Computed values

## hexagonal Mg(0001) deposited on Ruddlesden-Popper Ba$_{2}$ZrS$_{4}$(001)
r2SCAN+rVV10 results
smallest cross-interface atomic separation: 2.50 Å
interface dipole potential step ΔV: 1.02 eV

## KRhIO6 in P312
r2SCAN meta-GGA results
mean net atomic charge of K from Bader analysis: 0.91 e
mean net atomic charge of Rh from Bader analysis: 1.67 e
mean net atomic charge of I from Bader analysis: 3.47 e
mean net atomic charge of O from Bader analysis: -1.01 e

## orthorhombic ScGeTe$_{4}$ in Cmc2$_{1}$
r2SCAN+rVV10 results
remark: metallic, and in good metals electrons carry most of the heat
ratio of bulk modulus to shear modulus: 1.72
speed of longitudinal sound waves: 2.83 km s⁻¹
transverse speed of sound: 1.62 km s⁻¹
v$_{m}$: 1.80 km s⁻¹
θ$_{D}$: 173 K
minimum lattice thermal conductivity κ$_{min}$: 0.35 W/(m·K)

## monoclinic SnIrTe$_{4}$ in P2/m
r2SCAN+D3(BJ) results
E$_{form}$: -0.27 eV per atom

## orthorhombic Cr$_{5}$V$_{6}$Si in Immm
r2SCAN meta-GGA results
3d orbital population per V atom (occupied states): 3.9
occupied V 3d band center relative to the Fermi level: -1.69 eV
3d orbital population per Cr atom (occupied states): 5.2
occupied Cr 3d band center relative to the Fermi level: -1.66 eV
3p orbital population per Si atom (occupied states): 3.2
occupied Si 3p band center relative to the Fermi level: -3.79 eV

## Ba3Nb4O12 in Im-3m
HSE06 hybrid DFT results
remark: without scattering by electrons; metallic, and in good metals electrons carry most of the heat; the lattice part leaves out scattering by electrons, so may be too high
electronic thermal conductivity at 300 K from the Wiedemann–Franz law (r2SCAN): 39.00 W/(m·K)
lattice thermal conductivity along the a axis at 300 K from the Boltzmann transport equation with HSE06: 8.93 W/(m·K)
phononic thermal conductivity κ$_{ph}$ parallel to the crystallographic b axis at 300 K from the BTE at the HSE06 level: 8.93 W/(m·K)
c-axis κ$_{l}$ at T = 300 K obtained by solving the BTE at the HSE06 level: 8.93 W/(m·K)
average isotopically pure lattice thermal conductivity at 300 K (BTE, HSE06): 8.96 W/(m·K)
lattice thermal conductivity (LTC) along the highest-LTC direction, HSE06-BTE, 300 K: 8.93 W/(m·K)

## hexagonal Nb$_{3}$Ta$_{4}$ in P6/mmm, -1.2% isotropic strain within the (0001) plane
DFT (PBEsol) results
softest optical mode frequency at q = 0 (negative if unstable): 81.74 cm⁻¹

## orthorhombic CrCeB$_{4}$ in Pbam
r2SCAN meta-GGA results
average volume per atom: 10.3 Å³ per atom

## Sr4ZnSi3 in Pmm2
r2SCAN meta-GGA results
DOS at the Fermi level: 0.34 per eV per atom

## CsRbNaCl3 in P21/m
r2SCAN+rVV10 results
density of states effective mass for electrons: 0.43 m0
electron effective density of states (Nc) at 300 K: 7.1e+18 per cm³
energy distance from the lowest conduction band to the next: 0.73 eV
valence-band hole effective mass: 2.4 m0
m$_{dh}$*: 4.2 m0
effective density of states at the valence band edge at 300 K: 2.1e+20 per cm³

## trigonal SnGeHfO$_{6}$ in P312
SOGGA11 results
softest optical mode frequency at q = 0 (negative if unstable): 91.26 cm⁻¹

## D019 Co$_{3}$W
r2SCAN meta-GGA results
u$_{rms}$,∥c(W, 298 K): 0.053 Å
W RMS displacement ⊥ c at 298 K: 0.053 Å
u$_{rms}$,∥c(Co, 298 K): 0.057 Å
Co RMS displacement ⊥ c at 298 K: 0.057 Å

## orthorhombic HfCuTlSe$_{3}$ in Cmcm
r2SCAN meta-GGA results
vibrational free energy F$_{vib}$ at T = 50 K: 20 meV atom⁻¹
vibrational free energy F$_{vib}$ at T = 100 K: 12 meV atom⁻¹
vibrational free energy F$_{vib}$ at T = 200 K: -17 meV atom⁻¹
vibrational free energy F$_{vib}$ at T = 298 K: -57 meV atom⁻¹
vibrational free energy F$_{vib}$ at T = 600 K: -226 meV atom⁻¹
vibrational free energy F$_{vib}$ at T = 1000 K: -509 meV atom⁻¹

## C6H8ClCuN2 in C2/c
r2SCAN+rVV10 results
C$_{44}$: 4.3 GPa
C$_{55}$: 8.6 GPa
C$_{66}$: 6.5 GPa
C$_{15}$: 0.4 GPa
C$_{25}$: 0.0 GPa
C$_{35}$: -11.7 GPa

## orthorhombic Sc$_{4}$CBiSb in Cmcm
r2SCAN meta-GGA results
V$_{zz}$(C): 0.37 ×10²¹ V/m²
(V$_{xx}$ − V$_{yy}$)/V$_{zz}$ at the C site: 0.01
V$_{zz}$(Bi): -10.4 ×10²¹ V/m²
(V$_{xx}$ − V$_{yy}$)/V$_{zz}$ at the Bi site: 0.09
abs(C$_{Q}$) for Bi: 106 MHz
highest Bi NQR frequency: 17.7 MHz

## monoclinic Nb$_{2}$Co$_{2}$O$_{7}$ in C2/m
r2SCAN+U results
band gap pressure coefficient: -24.6 meV/GPa
calculated dE_g/d ln V: 2.20 eV
calculated derivative of the smallest direct gap with respect to ln V: 1.82 eV
logarithmic volume derivative of the magnetic moment: 0.04
incompressibility K: 89.2 GPa

## orthorhombic VMgO$_{3}$(101) in Cmcm, VMgO3 termination above VMgO3
r2SCAN meta-GGA results
surface relaxation Δz of the outer Mg atoms (relative to the slab center, outward positive): -0.05 Å
surface relaxation Δz of the outer V atoms (relative to the slab center, outward positive): -0.11 Å

## monoclinic BeCsSbTe$_{3}$ in P2$_{1}$/m
r2SCAN+rVV10 results
average volume per atom: 36.1 Å³ per atom

## monoclinic RuGd$_{2}$LiO$_{6}$ in P2$_{1}$/c
r2SCAN meta-GGA results
modulus of rigidity (G): 67 GPa
E-modulus: 173 GPa

## orthorhombic Ru$_{2}$NbSc in Pmma
r2SCAN meta-GGA results
abs(C$_{Q}$) for Nb: 17.2 MHz
highest Nb NQR frequency: 2.87 MHz

## orthorhombic GeTe(100) in Pnma
r2SCAN+rVV10 results
valence band maximum below the vacuum level: 4.51 eV

## rock-salt TiC, electron carriers
r2SCAN+SOC results
remark: The undoped crystal's own electrons and holes change the coefficient by 10 μV/K or more up to 10²¹ per cm³ at 300 K, up to 10²¹ at 600 K and up to 10²¹ at 900 K, and the second set's often at heavier doping and lower temperature too. Those values hang on the overlap, and on giving electrons and holes the same relaxation time. r2SCAN can close a real gap. HSE06 gives these bands no gap
Seebeck coefficient at 900 K and a carrier concentration of 1e+18 cm⁻³: -12 uV/K
Seebeck coefficient at 900 K and a carrier concentration of 1e+19 cm⁻³: -12 uV/K
Seebeck coefficient at 900 K and a carrier concentration of 1e+20 cm⁻³: -12 uV/K
Seebeck coefficient at 900 K and a carrier concentration of 1e+21 cm⁻³: -15 uV/K

## Cs4GaBr7 in C2
r2SCAN+rVV10 results
mean net atomic charge of Cs from Bader analysis: 0.84 e
mean net atomic charge of Ga from Bader analysis: 1.42 e
mean net atomic charge of Br from Bader analysis: -0.68 e

## amorphous Si$_{0.89}$N$_{0.11}$ (ρ = 2.247 g/cm³)
r2SCAN+rVV10 results
remark: a learned potential made the glass
pressure: -2.8 GPa

## rhombohedral Al$_{3}$Ga$_{3}$InAs$_{7}$ in R3m, lattice fixed to that of InGa$_{3}$Al$_{3}$P$_{7}$
HSE03+SOC results
calculated smallest valence-to-conduction band gap at the same k-point: 1.458 eV

## rhombohedral Ta$_{2}$Hf$_{2}$C$_{3}$ in R3m
r2SCAN+SOC results
remark: doubtful: it includes the strain energy of another functional's geometry
E$_{form}$: -0.83 eV per atom

## Mg2CuAu4 in I4/mmm
HSE06 hybrid DFT results
softest optical mode frequency at q = 0 (negative if unstable): 28.37 cm⁻¹

## WSeS in P-6m2, W vacancy, site 1d at 1/3 2/3 0.5
r2SCAN+rVV10 with HSE06 band edges results
zero-phonon line (ZPL) for hole capture at q = -1: 0.78 eV
reorganisation energy λ for hole capture by a centre of charge -1: 0.07 eV
photoluminescence peak energy for radiative recombination of a valence-band hole with the defect in charge state -1: 0.71 eV
photoluminescence linewidth at 300 K for recombination of a valence-band hole with the defect in charge state -1: 0.15 eV

## cubic Pd$_{7}$Ti in Fm-3m, at 3 GPa
LAK results
average volume per atom: 15.8 Å³ per atom

## hexagonal Zn$_{3}$PdNi$_{2}$Zr$_{3}$ in P-62m
r2SCAN meta-GGA results
Im ε$_{inter}$ at ħω = 0.5 eV: 103
Im ε$_{inter}$ at ħω = 0.75 eV: 38
Im ε$_{inter}$ at ħω = 1 eV: 24
Im ε$_{inter}$ at ħω = 1.25 eV: 19
Im ε$_{inter}$ at ħω = 1.5 eV: 18
Im ε$_{inter}$ at ħω = 2 eV: 28

## RhAu5Zn8 in I-4
r2SCAN meta-GGA results
4d orbital population per Rh atom (occupied states): 8.9
occupied Rh 4d band center relative to the Fermi level: -2.18 eV
5d orbital population per Au atom (occupied states): 9.8
occupied Au 5d band center relative to the Fermi level: -5.14 eV
3d orbital population per Zn atom (occupied states): 10
occupied Zn 3d band center relative to the Fermi level: -7.74 eV

## tetragonal ZnSc$_{2}$La in P4/mmm
r2SCAN meta-GGA results
La 5d partial density of states at the Fermi level per eV per La atom: 0.68
La 4f partial density of states at the Fermi level per eV per La atom: 0.10
Sc 3d partial density of states at the Fermi level per eV per Sc atom: 0.69
Zn 3d partial density of states at the Fermi level per eV per Zn atom: 0.009